Computed values

[r²SCAN] Y2Ga9Al (P4/mmm): energy above the hull (EAH) = 103 meV/atom, atomisation energy per atom = 3.41 eV atom⁻¹, electronic DOS g(EF) = 0.38 per eV per atom, γ_bare = 10.7 mJ/(mol K²), crystal density = 6.20 g/cm³
[r²SCAN] LaNiPdAl (P-3m1): energy above the hull (EAH) = 71 meV/atom, atomisation energy per atom = 4.76 eV atom⁻¹, electronic DOS g(EF) = 0.54 per eV per atom, γ_bare = 5.08 mJ/(mol K²), crystal density = 6.97 g/cm³
[PBEsol+DMFT] 1T-TiSe2 (P-3m1), +3.6% uniaxial strain along [11-20]: Sommerfeld parameter γ = 1.545 mJ/(mol K²)
[PBEsol+DMFT] Ni8LiCu3 (P-3m1): Sommerfeld parameter γ = 157.6 mJ/(mol K²)
[r²SCAN+U] Cr6O11 (P-1): energy above the hull (EAH) = 12 meV/atom, electronic DOS g(EF) = 0.28 per eV per atom, γ_bare = 11.1 mJ/(mol K²), crystal density = 4.94 g/cm³
[r²SCAN] SrAg4Bi (F-43m): energy above the hull (EAH) = 111 meV/atom, atomisation energy per atom = 2.84 eV atom⁻¹, electronic DOS g(EF) = 0.30 per eV per atom, γ_bare = 4.32 mJ/(mol K²), crystal density = 8.98 g/cm³, ΔEf with SOC = -0.245 eV atom⁻¹
[r²SCAN] HfTi2S (Cmcm): energy above the hull (EAH) = 0.0 meV/atom, atomisation energy per atom = 5.60 eV atom⁻¹, electronic DOS g(EF) = 0.60 per eV per atom, γ_bare = 5.64 mJ/(mol K²), crystal density = 7.90 g/cm³, ΔEf with SOC = -0.932 eV atom⁻¹
[r²SCAN] Zr5MnFe4 (P4/mmm): energy above the hull (EAH) = 121 meV/atom, atomisation energy per atom = 5.06 eV atom⁻¹, electronic DOS g(EF) = 0.62 per eV per atom, γ_bare = 14.6 mJ/(mol K²), crystal density = 7.27 g/cm³
[r²SCAN] Ti3Nb2In3 (Immm): energy above the hull (EAH) = 37 meV/atom, atomisation energy per atom = 4.44 eV atom⁻¹, electronic DOS g(EF) = 0.58 per eV per atom, γ_bare = 10.96 mJ/(mol K²), crystal density = 7.37 g/cm³
[r²SCAN] Pr2Ta2O7Cl2 (C2/m): molar heat capacity at constant volume at 50 K = 44 J/(mol K), molar heat capacity at constant volume at 100 K = 124 J/(mol K), molar heat capacity at constant volume at 200 K = 218 J/(mol K), molar heat capacity at constant volume at 298 K = 261 J/(mol K), molar heat capacity at constant volume at 600 K = 304 J/(mol K), molar heat capacity at constant volume at 1000 K = 317 J/(mol K)
[r²SCAN] MgAuAl3 (I4mm): energy above the hull (EAH) = 70 meV/atom, atomisation energy per atom = 3.43 eV atom⁻¹, electronic DOS g(EF) = 0.22 per eV per atom, γ_bare = 2.60 mJ/(mol K²), crystal density = 5.36 g/cm³, ΔEf with SOC = -0.269 eV atom⁻¹
[r²SCAN] YGaO3 (C2/c): 50 K vibrational entropy = 6.5 J/(mol K), 100 K vibrational entropy = 25.0 J/(mol K), 200 K vibrational entropy = 65.5 J/(mol K), 298 K vibrational entropy = 100.5 J/(mol K), 600 K vibrational entropy = 175.5 J/(mol K), 1000 K vibrational entropy = 236.5 J/(mol K)
[PBEsol+DMFT] W2Mn3CoGa2 (I4mm): Sommerfeld parameter γ = 15.960 mJ/(mol K²)
[r²SCAN] Ti5Ga2Al (I4/mmm): energy above the hull (EAH) = 64 meV/atom, atomisation energy per atom = 4.48 eV atom⁻¹, electronic DOS g(EF) = 1.04 per eV per atom, γ_bare = 19.68 mJ/(mol K²), crystal density = 5.25 g/cm³
[r²SCAN+rVV10, harmonic, at constant volume] stannite Cu2ZnSiTe4 (I-42m): isochoric heat capacity at 298 K from r2SCAN harmonic lattice dynamics = 188.8 J/(mol K)
[r²SCAN] MnZn2 (P-62m): energy above the hull (EAH) = 5 meV/atom, atomisation energy per atom = 2.16 eV atom⁻¹, electronic DOS g(EF) = 0.33 per eV per atom, γ_bare = 2.37 mJ/(mol K²), crystal density = 7.27 g/cm³